DFT results

Formula	Space group	Case	Theory	Isomer shift against Ir metal (Ir) [mm/s]
orthorhombic Ni5IrGe2	Pbam, #55	193Ir Mössbauer spectrum	DFT-r2SCAN	0.01
hexagonal Mg2IrSn	P6_3/mmc, #194	193Ir Mössbauer spectrum	DFT-r2SCAN	0.03
Co3Ir	P-6m2	193Ir Mössbauer spectrum	DFT-r2SCAN	0.89
NiIrSb6	C2/m	193Ir Mössbauer spectrum	r2SCAN+rVV10	-0.34